Simulation summary

Formula; Space group; Method; Result
magnesium hexafluorotitanate (MgTiF6); #148; DFT-HSE06; "unit cell volume (hexagonal axes) 341.6 Å³; number of formula units Z 3"
Cs2Be2O3 (cesium beryllium oxide); #14; DFT-r2SCAN; "unit cell volume 287.8 Å³; number of formula units Z 2"
KAl3(SO4)2(OH)6; #166; vdW-DF3-opt2; "unit cell volume (hexagonal axes) 726.2 Å³; number of atoms in the cell 78"
WMo2; Fmmm; EAM (force field); "unit cell volume 189.1 Å³; number of formula units Z 4"